## ordered Hf0.25Zr0.75N in Pm-3m
WC results
remark: doubtful: it includes the strain energy of another functional's geometry
mixing energy relative to ZrN and HfN in the Fm-3m structure: 0.328 meV atom⁻¹